DFT results

* rhombohedral Ag₂AsCl₆K in R3̄: r2SCAN cell volume V (hexagonal axes, Z = 3) 855.5 Å³
* hexagonal NbPbSe₂ in P6̄m2: r2SCAN conventional cell volume 98.56 Å³, number of atoms in the cell 4
* ZnHgSeTe in C2: Stillinger-Weber (force field) conventional cell volume 897.9 Å³, number of formula units Z 8
* cubic BeF₈Li₆ in Fm3̄m: HSE06 conventional cell volume (60 atoms) 503.4 Å³